DFT results

Compound & Symmetry & System & Theory & Result & expt. \\
\hline
tetragonal Mg$_{2}$ZrZn$_{3}$ & P4/mmm & - & r2SCAN meta-GGA & density of states at the Fermi energy 0.35 per eV per atom & - \\
(001) tetragonal Cu$_{3}$Ag surface & P4/nmm & - & r2SCAN meta-GGA & surface energy 0.97 J/m^2 & - \\
monoclinic PuO$_{2}$(OH)$_{2}$ & C2/m & - & r²SCAN+rVV10 & atomic volume 11.0 A^3/atom & - \\
orthorhombic Ag$_{2}$MnSbS$_{4}$ & Pmn2$_{1}$ & - & r2SCAN meta-GGA & ρ 4.54 g/cm³ & - \\
Cs2NaLuAt6 & Fm-3m & - & r²SCAN+rVV10 & convex hull distance ΔE$_{hull}$ 25 meV/atom; ρ 6.08 g/cm³; formation energy with SOC -1.265 eV atom⁻¹ & - \\
L21 ScCo$_{2}$Ga & - & - & r2SCAN meta-GGA & net magnetic moment μ 0.00 μ_B/atom & saturation moment per atom 0.125 μB (at 4.2 or 5 K) \\
tetragonal W$_{5}$As$_{4}$ & I4/m & - & r2SCAN meta-GGA & mean W Bader volume 15.2 Å³; mean As Bader volume 19.1 Å³ & - \\
rhombohedral BiScSe$_{3}$ & R3m & at T = 300 K & r²SCAN+rVV10 & median mean free path of heat-carrying phonons 48 nm; median group velocity of heat-carrying phonons 1.8 km/s; thermal-conductivity-weighted median phonon lifetime 22 ps & - \\
orthorhombic Rh$_{3}$Ge$_{2}$ & Cmcm & - & r2SCAN meta-GGA & imaginary part of the interband dielectric function at 3 eV 15; imaginary part of the interband dielectric function at 5 eV 8.7 & - \\
hexagonal Er$_{3}$NiGaS$_{7}$ & P6$_{3}$ & - & r2SCAN meta-GGA & magnitude of C$_{Q}$(Ga) 1.59 MHz; Ga NQR frequency ν$_{NQR}$ (highest line) 0.795 MHz & - \\
rhombohedral LiGaSSe & R3m & - & optB88-vdW & density of states within about 0.2 eV of the Fermi energy 0.128 states/eV per atom & - \\
monoclinic PbTi$_{3}$O$_{7}$ & P2$_{1}$/m & - & evGW0@PBEsol & median optical transition energy 8.810 eV & - \\